First-principles data

- Pd5MgYP2 (#123): r²SCAN incompressibility 145 GPa
- body-centered tetragonal Li3BN2: r²SCAN electron effective mass 0.87 mₑ
- MnNiZn (Imm2): r²SCAN elastic modulus c44 110 GPa, elastic modulus c55 77.8 GPa, elastic modulus c66 120 GPa
- WBa3O6 (#148), conduction-band electrons: HSE06 + spin-orbit coupling Seebeck coefficient (1e+18 cm⁻³ doping, 600 K) -683 uV/K, Seebeck coefficient (1e+19 cm⁻³ doping, 600 K) -484 uV/K, Seebeck coefficient (1e+20 cm⁻³ doping, 600 K) -288 uV/K, Seebeck coefficient (1e+21 cm⁻³ doping, 600 K) -102 uV/K
- V(110)/YTaO4(010) interface: r2SCAN+rVV10 with HSE06 band edges n-type Schottky barrier 1.33 eV
- AlGaBeSe4 (#82): r²SCAN average net Bader charge per Be atom 1.63 e, average net Bader charge per Ga atom 1.08 e, average net Bader charge per Al atom 2.22 e, average net Bader charge per Se atom -1.23 e
- CaGd4O7 (P-1): HSE calculated direct band gap 5.33 eV
- Pd2GaAl2 (P-3m1): r²SCAN mean atomic volume 16 Å3/atom
- GaCuHf2 (#38): r²SCAN unscreened plasma energy of the conduction electrons 4.41 eV, minimum principal-axis bare plasma energy ħω_p,min 3.50 eV, lowest plasmon energy ħω_pl 15.83 eV, −ε′/ε″ (633 nm) 0.20, solar absorptance α_s (opaque) 45 %, T_vis of a 10 nm film 38 %
- ZnMg31O32 (#221): r²SCAN pressure coefficient of the band gap dE_g/dP 53.4 meV/GPa, calculated volume deformation potential of the band gap a_V -8.95 eV, K 168 GPa
- Rb3ICl2 (P-3m1): r2SCAN+rVV10 zz component of the I electric-field-gradient tensor in its principal axis system 5.57 ×10²¹ V/m², electric field gradient asymmetry η at the iodine nucleus 0.00, absolute value of eQV_zz/h at the iodine nucleus 92.7 MHz, frequency of the uppermost I NQR line 27.8 MHz, zz component of the Cl electric-field-gradient tensor in its principal axis system -0.55 ×10²¹ V/m², electric field gradient asymmetry η at the chlorine nucleus 0.00
- amorphous In57Ga24Sn19 oxide: r²SCAN (remark: a learned potential made the glass) zero-frequency dielectric constant 15.219